Simulation summary

monoclinic Mn2V2O7 (manganese pyrovanadate) (space group P21/c) by r2SCAN+U shifted to the HSE06 gap => calculated onset above band gap 0.05 eV, onset of direct absorption at 10 per μm 2.85 eV, direct absorption at 589 nm 0.00 per μm, efficiency of an ideal solar cell 0.5 μm thick by direct absorption 8.4 %
tetragonal Co2SrGe2 (space group I4/mmm), neutral vacancy on the Sr sublattice (VSr), under strontium-rich conditions by r²SCAN => unrelaxed formation energy 3.75 eV, change of net moment 0.0 μB
monoclinic La4N2Se2S (space group C2/m) by r²SCAN => elastic constant (C46) -3.1 GPa
monoclinic Mn2Ca2P2N (space group C2/m) by r²SCAN => states at the Fermi level per eV per atom of its element (Ca 3d) 0.059, states at the Fermi level per eV per atom of its element (Mn 3d) 0.30, states at the Fermi level per eV per atom of its element (P 3p) 0.21, states at the Fermi level per eV per atom of its element (N 2p) 0.086
K2MoAs2O9 (space group P21/c) by r²SCAN => mean Bader basin volume (K) 20.7 Å³, mean Bader basin volume (Mo) 8.9 Å³, mean Bader basin volume (As) 7.8 Å³, mean Bader basin volume (O) 17.0 Å³
orthorhombic FeKCl3 (space group Pnma) by r2SCAN+U and HSE06 => highest polar longitudinal frequency 314 cm-1
monoclinic ScAgP2O7 (space group C2) by r²SCAN => elastic constant (C46) 18.2 GPa
orthorhombic Ti7ZrN4 (space group Amm2), ε_[100] = +0.8%, uniaxial by r²SCAN => density of states within about 0.4 eV of the Fermi level 0.479 states/eV per atom, energy relative to the unstrained cell 0.951 meV/atom, uniaxial stress, positive in tension 3.053 GPa
rhombohedral zinc germanate by r²SCAN => nearest neighbours (Ge–O) 1.75 Å, nearest neighbours (Zn–O) 1.94 Å
monoclinic Y6P3Te2S (space group C2/m) by LDA => density of states within about 0.4 eV of the Fermi level 0.353 states/eV per atom
trigonal Hg2CaRb3Cl9 (space group P-3m1) by r2SCAN+rVV10 => energy above hull 43 meV/atom, cohesive energy 3.02 eV/atom, density 3.83 g/cm³, formation energy with spin-orbit coupling -1.817 eV/atom
glassy In0.8Hf0.2O1.6 by r2SCAN+rVV10 (remark: a learned potential made the glass) => density 7.37 g/cm³
monoclinic PdCu2Te2Se (space group C2/m) by r²SCAN => interband ε2 (0.5 eV) 42, interband ε2 (0.75 eV) 29, interband ε2 (1 eV) 28, interband ε2 (1.25 eV) 26, interband ε2 (1.5 eV) 28, interband ε2 (2 eV) 14
tetragonal AlZn2AgTe4 (space group I-42m) by r2SCAN+rVV10 => hole mass (in the ab plane) 0.59 m_e, hole mass (along c) 0.53 m_e
monoclinic AuAg2Ba4 (space group C2/m) by r²SCAN => mean Bader charge (Ba) 0.95 e, mean Bader charge (Ag) -1.10 e, mean Bader charge (Au) -1.60 e
Fm-3m Xe(100) on Immm CsS(011) by r2SCAN+rVV10 with HSE06 band edges => valence offset (film less substrate) -4.51 eV, conduction offset (film less substrate) -0.245 eV